Calculated properties

[r2SCAN+U] tetragonal Na₂O₇SrU₂ (space group I4/mmm): magnitude of ms(U) with SOC = 0.81 μ_B
[r2SCAN meta-GGA] tetragonal Cu₂F₇RbTl₂ (space group I4/mmm): magnitude of ms(Cu) with SOC = 0.74 μ_B
[r2SCAN meta-GGA] Hf2Rh3Pd3 (space group Pmmm): magnitude of ms(Rh) with SOC = 0.31 μ_B, magnitude of ms(Pd) with SOC = 0.14 μ_B, total spin moment M_spin with spin–orbit coupling (SOC) = 1.15 μB per formula unit
[r2SCAN meta-GGA] double perovskite CuO₆OsSr₂: magnitude of ms(Cu) with SOC = 0.58 μ_B, magnitude of ms(Os) with SOC = 0.77 μ_B, total spin moment M_spin with spin–orbit coupling (SOC) = 0.91 μB per formula unit
[r2SCAN+rVV10] monoclinic Li₂NpScTe₄ (space group P2/m): magnitude of ms(Np) with SOC = 3.65 μ_B, total spin moment M_spin with spin–orbit coupling (SOC) = 3.88 μB per formula unit
[r2SCAN+rVV10] triclinic AlBa₂GdTe₅ (space group P1̄): magnitude of ms(Gd) with SOC = 7.00 μ_B
[r2SCAN+rVV10] rhombohedral KPa₃S₈Tl₂ (space group R3m): magnitude of ms(Pa) with SOC = 0.50 μ_B, total spin moment M_spin with spin–orbit coupling (SOC) = 1.78 μB per formula unit
[r2SCAN+rVV10] monoclinic Ac₂Cs₂Se₆U (space group C2/m): magnitude of ms(U) with SOC = 1.86 μ_B, total spin moment M_spin with spin–orbit coupling (SOC) = 1.89 μB per formula unit